Calculated properties

GaIn3Sc2N6 [Cm] was studied in DFT (PBEsol), where its volume of the unit cell equals 280.0 Å³ and its number of formula units Z equals 2.
Within DFT-LDA, cubic strontium titanium oxide is found to have a volume of the unit cell (Z = 1) of 57.62 Å³ and a volume per atom of 11.52 Å³.
Within DFT (PBEsol), Na2F [P-3m1] is found to have a volume of the unit cell (Z = 1) of 58.55 Å³ and a volume per atom of 19.52 Å³.
vanadomalayaite (VCaSiO5) was studied in r²SCAN+U, where its volume of the unit cell equals 359.4 Å³, its number of atoms in the cell equals 32 and its volume per atom equals 11.23 Å³.
SrMoO2S [P4/mmm] was studied in DFT (PBEsol), where its volume of the unit cell equals 76.42 Å³ and its number of atoms in the cell equals 5.
Within DFT (PBE), CdSnTe2 [R-3m] is found to have a volume of the unit cell (hexagonal axes) of 371.9 Å³ and a number of atoms in the cell of 12.
Within MACE-MPA-0 (machine-learned potential), elemental silicon (Si) [Ia-3] is found to have a volume of the unit cell (16 atoms) of 294.6 Å³.
Ni2PtFeMn2 [P4mm] was studied in DFT (PBEsol), where its volume of the unit cell equals 73.97 Å³ and its number of formula units Z equals 1.
Within r²SCAN+rVV10, Si4O7Te [Cm] is found to have a volume of the unit cell of 415.4 Å³ and a number of atoms in the cell of 24.
Nd4GeSe3 [I4/mmm] was studied in r2SCAN meta-GGA, where its volume of the unit cell (16 atoms) equals 434.1 Å³.
Al5Ni2Sr [Immm] was studied in r2SCAN meta-GGA, where its volume of the unit cell (Z = 2) equals 277.8 Å³ and its volume per atom equals 17.36 Å³.
ordered Ge0.5Si0.5O2 [I-4m2] was studied in r2SCAN meta-GGA, where its volume of the unit cell equals 113.6 Å³ and its number of atoms in the cell equals 12.
Within PET-OMAD-S (machine-learned potential), SnRh3 [Pm-3m] is found to have a volume of the unit cell of 59.46 Å³ and a number of atoms in the cell of 4.
Ni6CoFe [P4/mmm] was studied in MACE-MPA-0 (machine-learned potential), where its volume of the unit cell equals 88.58 Å³ and its number of formula units Z equals 1.
Ni5GeO10B2 [Pnma] was studied in r²SCAN+U, where its volume of the unit cell (Z = 4) equals 667.4 Å³.
Within r2SCAN meta-GGA, InHg2TlF8 [P-1] is found to have a volume of the unit cell (Z = 1) of 196.4 Å³.